Calculated properties

| formula | functional | remark | result |
|---|---|---|---|
| a-Ge–Sb–Se (12 at.% Ge, 51 at.% Sb and 37 at.% Se) | r2SCAN with HSE06's shift | a learned potential made the glass; this method failed a lab check: Tauc gap, between like materials | calculated Tauc gap 0.520 eV |
| a-TaPbOx (Ta:Pb = 56:44) | r2SCAN with HSE06's shift | a learned potential made the glass | calculated Tauc gap 3.927 eV; refractive index at 633 nm 2.188 |
| a-NbPbTeOx (Nb:Pb:Te = 26:16:58) | r2SCAN with HSE06's shift | a learned potential made the glass | calculated Tauc gap 3.683 eV; refractive index at 633 nm 2.187 |
| a-SiAlBOx (Si:Al:B = 40:33:27) | r2SCAN with HSE06's shift | a learned potential made the glass | calculated Tauc gap 6.766 eV; refractive index at 633 nm 1.534 |
| a-Si-Al-B-O-N (cation ratio Si:Al:B = 51:27:22, N/(N+O) = 0.05) | r2SCAN with HSE06's shift | a learned potential made the glass | calculated Tauc gap 6.524 eV; refractive index at 633 nm 1.526 |
| a-SiAlOx (Si:Al = 64:36) | r2SCAN with HSE06's shift | a learned potential made the glass | calculated Tauc gap 6.50 eV; refractive index at 633 nm 1.515 |
| a-Si-B-Al-Zr-O-N (cation ratio Si:B:Al:Zr = 59:23:13:5, N/(N+O) = 0.58) | r2SCAN with HSE06's shift | a learned potential made the glass | calculated Tauc gap 3.775 eV; refractive index at 633 nm 1.843 |
| amorphous hafnium zirconium aluminum oxide (Zr/(Hf+Zr+Al) = 0.08, Al/(Hf+Zr+Al) = 0.06) | r2SCAN with HSE06's shift | a learned potential made the glass | calculated Tauc gap 5.417 eV; refractive index at 633 nm 2.099 |